| crystal | space group | method | result |
|---|---|---|---|
| monoclinic Ag₂ZnGeSe₂Te₂ | C2, no. 5 | HSE06 hybrid DFT | unit-cell volume (Z = 2) 446.0 Å³; volume per atom 27.87 Å³ |
| tetragonal Ag₆HgGa | P4/mmm, no. 123 | DFT-LDA | unit-cell volume 132.1 Å³; number of atoms in the cell 8 |
| HfPtSi2 | Pmn21 | PET-OMAD-S (machine-learned potential) | unit-cell volume 121.7 Å³; number of atoms in the cell 8 |
| LaCmPo6 | Amm2 | r²SCAN+rVV10 | unit-cell volume (16 atoms) 554.7 Å³; volume per atom 34.67 Å³ |
| monoclinic Ba₂HgBiSb | P2₁/m, no. 11 | PET-OMAD-S (machine-learned potential) | unit-cell volume 375.3 Å³; number of atoms in the cell 10 |
| Ti3MoGa2 | Cmmm | r2SCAN meta-GGA | unit-cell volume (12 atoms) 187.2 Å³ |
| orthorhombic Hf₆Zn₄CdSi | Cmmm, no. 65 | PET-MAD-S 1.6 (machine-learned potential) | unit-cell volume 432.7 Å³; number of atoms in the cell 24 |
| tetragonal YPdGa₂Al₄ | P4/mmm, no. 123 | MACE-MPA-0 (machine-learned potential) | unit-cell volume 148.0 Å³; number of formula units Z 1 |